{"formula": "C₂₂H₃₀MgN₄O₁₂", "sg": "P-1", "xc": "r2SCAN+rVV10 shifted to the HSE06 gap", "refractive index at long wavelengths": 1.70, "electronic permittivity": 2.89, "refractive index at 589 nm": 1.74, "birefringence at long wavelengths": 0.215, "birefringence at 589 nm": 0.252, "Abbe number": 23}
{"formula": "BaZn₃", "sg": "R-3m", "xc": "r2SCAN", "remark": "metallic, and in good metals electrons carry most of the heat", "bulk over shear modulus": 2.42, "longitudinal sound speed [km/s]": 3.44, "transverse sound speed [km/s]": 1.78, "mean sound speed [km/s]": 1.99, "Debye temperature [K]": 204, "minimum lattice thermal conductivity [W/(m K)]": 0.46}
{"formula": "Cs₆GaO₃", "sg": "Immm", "case": "wavelength: 555, thickness: 200", "xc": "r2SCAN", "least plasma energy over polarisations [eV]": 1.42, "ratio of the second-greatest to the greatest of the three principal plasma energies": 0.97, "width of the clear window above the lowest plasmon [eV]": 10.32, "reflectance at 555 nm [%]": 2, "plasmonic quality −ε1/ε2 at 555 nm": 0.00, "lightness L*": 16}
{"formula": "Sr₂Bi₄Sb", "sg": "Fmmm", "xc": "r2SCAN+rVV10", "interband ε2 (3 eV)": 4.4, "interband ε2 (5 eV)": 5.4}
{"formula": "Ca3TcO6", "sg": "R-3", "xc": "r2SCAN shifted to the HSE06 gap", "calculated onset above band gap [eV]": 0.17, "onset of direct absorption at 10 per μm [eV]": 1.67, "efficiency of an ideal solar cell 0.5 μm thick by direct absorption [%]": 15.9}
{"formula": "AlₓGa₁₋ₓN (x = 0.25)–AlN heterointerface (substrate: Al₀.₆₂₅Ga₀.₃₇₅N(10−10))", "xc": "HSE06 with spin–orbit coupling", "electron barrier from the first layer into the second [eV]": 0.943, "calculated first layer's gap [eV]": 3.89, "calculated second layer's gap [eV]": 5.53}
{"formula": "Ra₂CeAmO₆", "sg": "Fm-3m", "xc": "r2SCAN shifted to the HSE06 gap", "refractive index at long wavelengths": 2.11, "electronic permittivity": 4.45, "refractive index at 589 nm": 2.19, "onset of direct absorption at 1 per μm [eV]": 3.23, "calculated onset above band gap [eV]": 0.58, "onset of direct absorption at 10 per μm [eV]": 3.76}
{"formula": "DyErAg₂O₄", "sg": "P-3m1", "xc": "r2SCAN", "energy of formation [eV/atom]": -2.5}
{"formula": "Be5CN2", "sg": "I-4m2", "case": "neutral N vacancy, N-rich", "xc": "r2SCAN", "defect formation energy [eV]": 5.2}
{"formula": "Sc6Ru5Ag", "sg": "Immm", "xc": "r2SCAN", "absorption of a small sphere in water (400 to 700 nm) [μm²/μm³]": 15, "absorption of a small sphere in water (700 to 1350 nm) [μm²/μm³]": 7.4}
{"formula": "La2Co2SiC", "sg": "Immm", "xc": "r2SCAN", "remark": "metallic, and in good metals electrons carry most of the heat", "bulk over shear modulus": 2.93, "longitudinal sound speed [km/s]": 4.69, "transverse sound speed [km/s]": 2.27, "mean sound speed [km/s]": 2.55, "Debye temperature [K]": 288, "minimum lattice thermal conductivity [W/(m K)]": 0.74}
{"formula": "I41md NbP(001) on R-3c GaBO3(10-14)", "xc": "r2SCAN+rVV10", "shortest distance across [Å]": 2.08}